Calculations on the (10$\bar{1}$1) face of intermetallic NiCu (space group P6$_3$/mmc) (top layer a half-occupied layer of Cu, then Ni) with DFT (r2SCAN) yield an outward relaxation of surface Cu atoms relative to the slab center of -0.12 Å.